| Crystal | Symmetry | Theory | Result |
|---|---|---|---|
| hcp ruthenium | P6₃/mmc | LDA | volume of the conventional unit cell 26.06 Å³; number of atoms in the cell 2 |
| B1 Ba1 O4 Sb1 | Pnma | r2SCAN | volume of the conventional unit cell (28 atoms) 432.0 Å³; volume per atom 15.43 Å³ |